Task: estimate the DFT (r2SCAN) result for the NiAs-type nickel bismuthide(11-23) surface [P63/mmc] (spin-restricted).
Answer: specific surface energy 0.79 J m-2

Task: estimate the r²SCAN+rVV10 result for the orthorhombic Cs2Te3(011) surface [Cmc21].
Answer: specific surface energy 0.26 J m-2

Q: What does DFT (r2SCAN) give for the (0001) surface of Ti2AlB6 [P6/mmm]?
A: The specific surface energy is 1.56 J m-2.

Task: estimate the PET-OMat-S (machine-learned potential) result for the tetragonal SnRh8(110) surface [I4/mmm] (11.5 Å thick layer).
Answer: specific surface energy 2.34 J m-2

Task: estimate the r²SCAN+D3(BJ) result for the (100) facet of orthorhombic sodium trifluorocuprate (NaCuF3) [Pnma] (11.1 Å thick layer) (remark: doubtful: it includes the strain energy of another functional's geometry).
Answer: specific surface energy 0.52 J m-2

Task: estimate the DFT (r2SCAN) result for the cubic TiCa2O4(210) surface [Fd-3m].
Answer: specific surface energy 1.10 J m-2

Q: What does DFT (r2SCAN) give for the rhombohedral Ga2Ta5C3(0001) surface [R-3m]?
A: The specific surface energy is 2.51 J m-2.

Task: estimate the DFT (r2SCAN) result for the beta-copper tetraborate(010) surface (top layer O, then 2 B (out of B2O4), Cu, 4 O (out of B2O4) and 2 O).
Answer: specific surface energy 0.64 J m-2